Simulation summary

* TeS2 [C2]: r²SCAN and r²SCAN+rVV10 (remark: signs depend on the cell's orientation) r22 Pockels coefficient -21.9 pm/V, r61 Pockels coefficient 5.57 pm/V, r12 Pockels coefficient 5.38 pm/V, r43 Pockels coefficient -5.03 pm/V, r32 Pockels coefficient -4.85 pm/V, r63 Pockels coefficient 3.69 pm/V